We ran HSE06 hybrid DFT on CaMgGe [Pnma] and found that its unit cell volume (Z = 4) is 279.7 Å³. We ran r2SCAN meta-GGA on Ca3MgIn [Cmcm] and found that its volume of the unit cell (20 atoms) is 639.3 Å³.